DFT results

compound; symmetry; functional; remark; result
Sb2S3; C2/m; SevenNet-0+D3(BJ) (machine-learned potential); -; unit-cell volume (Z = 4) 461.7 Å³
Ag12Al5Ga; P-62m, #189; GAM; -; unit cell volume (Z = 1) 311.8 Å³
BGa2Mo; Cmmm, #65; r²SCAN; -; "volume of the unit cell (16 atoms) 219.4 Å³; volume per atom 13.71 Å³"
B2CoFe2; Immm, #71; r²SCAN; -; "unit cell volume 86.80 Å³; number of atoms in the cell 10; volume per atom 8.680 Å³"
AsCsGaH; P3m1, #156; PET-MAD-S 1.6 (machine-learned potential); -; "volume of the unit cell 97.58 Å³; number of formula units Z 1"
ThRuSi3; I4mm; r²SCAN; -; "unit-cell volume 177.0 Å³; number of formula units Z 2"
AlBaCu2; P63/mmc, #194; PET-OMat-S (machine-learned potential); -; "conventional cell volume 185.1 Å³; number of atoms in the cell 8; volume per atom 23.13 Å³"
Au2V; I4/mmm, #139; HISS; "not the ground state; doubtful"; "unit-cell volume 105.3 Å³; number of atoms in the cell 6; volume per atom 17.55 Å³"
AgBa2InO4; P4/mmm, #123; r²SCAN; -; unit cell volume (Z = 1) 148.7 Å³
HfGeO4; I41/a; PBEsol; -; "conventional cell volume 246.9 Å³; number of atoms in the cell 24; volume per atom 10.29 Å³"
Cr6InP; Pm-3, #200; HSE06; -; "volume of the conventional unit cell 97.81 Å³; number of atoms in the cell 8"
AsC2SnZr4; P-6m2, #187; PET-OMAD-S (machine-learned potential); -; "unit cell volume 134.4 Å³; number of formula units Z 1; volume per atom 16.80 Å³"
Eu3BrCl5; P3m1; r2SCAN+rVV10; -; "cell volume 253.6 Å³; number of atoms in the cell 9"
Ba6BiCdSb; P-6, #174; r²SCAN; -; "cell volume 401.7 Å³; number of atoms in the cell 9"
AgYS2O8; C2/m; PBEsol; -; "volume of the conventional unit cell 374.4 Å³; number of formula units Z 2"
Br5ClTl2U; I4mm, #107; r2SCAN+rVV10; -; volume of the unit cell (18 atoms) 600.7 Å³
Cu2La3Pd3; Cmcm, #63; r²SCAN; -; "cell volume (32 atoms) 717.4 Å³; volume per atom 22.42 Å³"
SrCd4S5; R-3m; MACE-MPA-0 (machine-learned potential); -; unit cell volume (hexagonal axes, 30 atoms) 662.3 Å³
β-Li3N; P63/mmc; LDA; -; "unit cell volume (8 atoms) 63.79 Å³; volume per atom 7.973 Å³"
Cu2HgS4Sn; Fmm2, #42; r²SCAN; -; "cell volume V 683.0 Å³; number of atoms in the cell 32"
Al4Cu2NiPt; Pmmm, #47; PBEsol; -; volume of the unit cell (Z = 1) 103.7 Å³
RhV; Cmcm, #63; HSEsol; -; unit-cell volume (Z = 8) 207.2 Å³
SZr; P4/nmm, #129; LDA; -; "conventional cell volume 67.75 Å³; number of atoms in the cell 4"
InSiS3; P-31m; MACE-MPA-0+D3(BJ) (machine-learned potential); -; "volume of the unit cell 215.8 Å³; number of atoms in the cell 10"